When Si3GeC2 in Cc is calculated with PET-OMat-S (machine-learned potential), the unit cell volume is 322.3 Å³, the number of atoms in the cell is 24 and the volume per atom is 13.43 Å³.
When Cu2GaBi2 in I4/mmm is calculated with DFT (r2SCAN), the unit-cell volume is 213.4 Å³ and the number of formula units Z is 2.
When Al35Si2Sb35 in P31m is calculated with r²SCAN+rVV10, the cell volume V (Z = 1) is 2087 Å³.
When zinc blende beryllium sulfide is calculated with DFT (r2SCAN), the cell volume is 115.7 Å³ and the number of formula units Z is 4.
When copper silver selenide in Cmcm is calculated with DFT (r2SCAN), the cell volume (Z = 4) is 240.4 Å³ and the volume per atom is 20.03 Å³.
When Ce2Pt9Al16 in Immm is calculated with DFT (r2SCAN), the cell volume V is 905.6 Å³ and the number of atoms in the cell is 54.
When Mg2ZnO3 in P42/mmc is calculated with hybrid DFT (HSE06), the unit cell volume is 174.6 Å³, the number of atoms in the cell is 12 and the volume per atom is 14.55 Å³.
We ran hybrid DFT (HSE06) on HfFe4Si3 in P4/mmm and found that its conventional cell volume is 89.84 Å³ and its number of formula units Z is 1.
When Y5As4S in Immm is calculated with DFT (r2SCAN), the unit cell volume is 480.0 Å³ and the number of formula units Z is 2.
When MgS2 in R-3m is calculated with DFT (r2SCAN), the unit cell volume (hexagonal axes, Z = 3) is 184.7 Å³.
When L12 Pt3Fe in Pm-3m is calculated with vdW-DF-cx, the conventional cell volume (4 atoms) is 57.72 Å³.
We ran DFT-PBEsol on Ga2SbAs in Cmmm and found that its cell volume is 431.9 Å³ and its number of formula units Z is 4.
We ran DFT-PBE on Hg2CdMgTe4 in Pmm2 and found that its unit-cell volume is 288.7 Å³, its number of atoms in the cell is 8 and its volume per atom is 36.08 Å³.
When InHgAsS in R3m is calculated with hybrid DFT (HSE06), the volume of the conventional unit cell (hexagonal axes) is 328.0 Å³, the number of atoms in the cell is 12 and the volume per atom is 27.33 Å³.
We ran DFT (LDA) on Zn4SeTe3 in P4mm and found that its unit cell volume is 199.2 Å³ and its number of formula units Z is 1.
We ran DFT (r2SCAN) on NbCo4Be2Si2 in P4/nmm and found that its cell volume (Z = 2) is 189.2 Å³ and its volume per atom is 10.51 Å³.
We ran AM05 on BeNaAs in F-43m and found that its volume of the conventional unit cell is 193.6 Å³ and its number of atoms in the cell is 12.
When NiPt2Hf3 in P21/m is calculated with DFT-PBEsol, the conventional cell volume is 210.0 Å³, the number of atoms in the cell is 12 and the volume per atom is 17.50 Å³.
We ran DFT (r2SCAN) on WAl2O6 in P-31m and found that its cell volume V is 83.70 Å³ and its number of formula units Z is 1.
When Cd2SePo in I-42d is calculated with HISS+SOC, the volume of the unit cell (Z = 4) is 527.5 Å³.
When Pd2Y6C in P21/c is calculated with hybrid DFT (HSE06), the unit cell volume (Z = 2) is 449.5 Å³.
We ran PET-OMat-S (machine-learned potential) on CuAuMg6 in P4/mmm and found that its volume of the unit cell (Z = 1) is 152.5 Å³.
When ZnPd in C2/m is calculated with hybrid DFT (HSE06), the unit cell volume (Z = 4) is 115.4 Å³.
When NiLa2 in C2/m is calculated with DFT (r2SCAN), the conventional cell volume is 339.2 Å³ and the number of formula units Z is 4.
When Cs2PdS2 in Cmc21 is calculated with PET-OMat-S (machine-learned potential), the unit-cell volume is 619.2 Å³ and the number of formula units Z is 4.
When Ti5CoAl10 in P4mm is calculated with DFT-PBEsol, the volume of the conventional unit cell (16 atoms) is 241.2 Å³.
We ran DFT (r2SCAN) on GaLi3Cs2O4 in Ibam and found that its unit cell volume is 596.8 Å³ and its number of formula units Z is 4.
When C5H5NS3 in P-1 is calculated with r²SCAN+D3(BJ), the unit-cell volume (28 atoms) is 343.2 Å³.
When Sn3In in P63/mmc is calculated with PET-OMAD-S (machine-learned potential), the unit cell volume (8 atoms) is 208.9 Å³.
When B2 CdDy is calculated with MACE-MPA-0 (machine-learned potential), the conventional cell volume (2 atoms) is 52.58 Å³.
When Y3Si2N3O4 in I-4m2 is calculated with MACE-MPA-0 (machine-learned potential), the volume of the unit cell is 257.5 Å³ and the number of formula units Z is 2.
When CrTi3B4 in R-3m is calculated with DFT-PBEsol, the unit cell volume (hexagonal axes) is 253.1 Å³, the number of atoms in the cell is 24 and the volume per atom is 10.54 Å³.